Calculated properties

r2SCAN+rVV10 shifted to the HSE06 gap gives RbMgAsCl6 (P312) a n(0) of 1.85, a high-frequency relative permittivity of 3.43, an index of refraction n for 589 nm light of 1.92, a Δn (long-wavelength limit) of 0.025, an optical anisotropy Δn (589 nm) of 0.031 and a constringence of 19.